formula	space group	case	functional	result
La5MgRe3O16	P-1	(112) surface, ending in 2 O over O	r²SCAN	moment within spheres of topmost atoms (Re) 0.01 μB
(210) cubic F₆TiV surface	Fm3̄m	outermost layer F (out of TiVF₄), subsurface a half-occupied layer of F, TiVF₃ (out of TiVF₄) and 2 F	r²SCAN+U	moment within spheres of topmost atoms (V) 2.13 μB
(101̄1) rhombohedral O₆Sc₃V surface	R3̄	outermost layer a half-occupied layer of V, subsurface O	r²SCAN+U	moment within spheres of topmost atoms (V) 1.19 μB
(0001) rhombohedral Co₃Ga₄ surface	R3̄m	outermost layer Ga, subsurface Co	r²SCAN	moment within spheres of topmost atoms (Co) 0.88 μB
(001) monoclinic Co₄GaY₄ surface	C2/m	outermost layer YCo, subsurface Y	r²SCAN	moment within spheres of topmost atoms (Co) 1.52 μB
(101̄1) rhombohedral CuNi₃ surface	R3̄m	outermost layer a half-occupied layer of Cu, subsurface Ni	r²SCAN	moment within spheres of topmost atoms (Ni) 0.80 μB
(111̄) monoclinic BFeSi surface	C2/m	outermost layer Si, subsurface B	r²SCAN	moment within spheres of topmost atoms (Fe) 1.16 μB
(100) triclinic AgIrO₆Sr₂ surface	P1̄	outermost layer O, subsurface O and O	r²SCAN	moment within spheres of topmost atoms (Ir) 0.63 μB